Calculated properties

When SrZn2N2 (P-3m1) is calculated with PBE, the unit cell volume (5 atoms) is 68.89 Å³ and the volume per atom is 13.78 Å³.